Calculated properties

At the r²SCAN+rVV10 level, an Ag3 Hg2 In3 Te8(110) slab (P-4) (terminated by AgHg2InTe4 over Ag2In2Te4 and, on the other side, terminated by Ag2In2Te4 over AgHg2InTe4) shows a mean E_surf of 0.36 J/m^2 and a directionally averaged mean tensile surface stress f of 0.5 N/m.
According to DFT-r2SCAN, a Pd1 Si3 Sr1(101) slab (I4mm) (terminated by half a plane of Sr over Si) has a mean E_surf of 1.01 J/m^2 and a directionally averaged mean tensile surface stress f of 1.3 N/m.
At the DFT-r2SCAN level, an Ag1 Ca1 Mg4(100) slab (Pmma) (terminated by CaMgAg over Mg and, on the other side, terminated by Mg over Mg and Mg) shows a mean E_surf of 0.84 J/m^2 and a directionally averaged mean tensile surface stress f of 0.4 N/m.
According to r²SCAN+rVV10, an As3 In4 P1(100) slab (Pmm2) (terminated by In2AsP over In2As2 and, on the other side, terminated by In2As2 over In2AsP) has a mean E_surf of 0.72 J/m^2 and a directionally averaged mean tensile surface stress f of 0.5 N/m.
At the DFT-r2SCAN level, a C5 Nb1 Zr5(001) slab (C2/m) (terminated by Zr over ZrC and, on the other side, terminated by ZrC over ZrC and NbC) shows a mean E_surf of 2.32 J/m^2 and a directionally averaged mean tensile surface stress f of 1.3 N/m.
At the DFT-r2SCAN level, an Al2 Ni4 Y3(100) slab (C2/m) (terminated by Ni over Y and, on the other side, terminated by Y over Ni) shows a mean E_surf of 1.43 J/m^2 and a directionally averaged mean tensile surface stress f of 0.7 N/m.
According to DFT-r2SCAN, a Li2 Nd2 Si3(010) slab (Cmcm) (terminated by 2 Li over Si and, on the other side, terminated by Nd over 2 Si) has a mean E_surf of 1.31 J/m^2 and a directionally averaged mean tensile surface stress f of 0.8 N/m.
At the DFT-r2SCAN level, a Cu1 Ge1 P1 S1(10-11) slab (R3m) (terminated by half a plane of S over Cu and, on the other side, terminated by half a plane of S over Ge) shows a mean E_surf of 0.91 J/m^2 and a directionally averaged mean tensile surface stress f of 2.1 N/m.
According to DFT-r2SCAN, the (02-21) surface of Sr3CaIrO6 (R-3c) (ending in O (out of SrCaO2) over O, Sr, Ir, Sr and O and, on the other side, ending in O over SrCaO (out of SrCaO2) and O) has a mean E_surf of 1.33 J/m^2 and a directionally averaged mean tensile surface stress f of 0.5 N/m.
At the DFT-r2SCAN level, the (100) surface of SnGe2O6 (C2/c) (ending in O over O and Ge and, on the other side, ending in O over Sn) shows a mean E_surf of 0.81 J/m^2, a height of occupied surface states above the valence-band maximum (VBM) of 0.56 eV, an offset of the empty surface band minimum below the bulk CBM of 0.23 eV and a directionally averaged mean tensile surface stress f of 1.7 N/m.
According to DFT-r2SCAN, a Gd1 P1 Pt1(10-11) slab (P-6m2) (terminated by Pt over Gd and, on the other side, terminated by P over Gd) has a mean E_surf of 1.20 J/m^2 and a directionally averaged mean tensile surface stress f of 0.4 N/m.
According to DFT-r2SCAN, a Pt1 Sc1 Zn2(010) slab (Pmmn) (terminated by ScPt over Zn and, on the other side, terminated by Zn over Zn) has a mean E_surf of 1.51 J/m^2 and a directionally averaged mean tensile surface stress f of 0.6 N/m.